Calculated properties

crystalline Ru/ZrO2, interfacial oxygen 7 nm⁻² | r2SCAN (remark: a learned potential made the glass; this method failed its lab check) | Φm,eff: 5.513 eV
Au3Be/Al2O3 | r2SCAN (remark: a learned potential made the glass; this method failed a lab check: effective work function on HfO₂) | Φm,eff: 4.330 eV
W3Fe/Al2O3 | r2SCAN (remark: a learned potential made the glass; this method failed a lab check: effective work function on HfO₂) | Φm,eff: 4.048 eV
crystalline Nb3TiN4/HfO2, interfacial oxygen 4.5 nm⁻² | r2SCAN (remark: a learned potential made the glass; this method failed its lab check) | Φm,eff: 4.875 eV
crystalline Ta3WC4 on amorphous Al2O3 | r2SCAN (remark: a learned potential made the glass; this method failed its lab check) | Φm,eff: 3.976 eV
Ni3Nb/Al2O3 | r2SCAN (remark: a learned potential made the glass; this method failed a lab check: effective work function on HfO₂) | Φm,eff: 4.379 eV
crystalline HfMo/HfSiO4, interfacial oxygen 7 nm⁻² | r2SCAN (remark: a learned potential made the glass; this method failed its lab check) | Φm,eff: 4.029 eV
Re3Lu on amorphous HfO2 | r2SCAN (remark: a learned potential made the glass; this method failed a lab check: effective work function on HfO₂) | Φm,eff: 3.49 eV
largely disordered Y3Sc/Al2O3, interfacial oxygen 7 nm⁻² | r2SCAN (remark: a learned potential made the glass; this method failed its lab check) | Φm,eff: 3.113 eV
largely disordered Ba3Nb/Al2O3, interfacial oxygen 4.5 nm⁻² | r2SCAN (remark: a learned potential made the glass; this method failed its lab check) | Φm,eff: 2.732 eV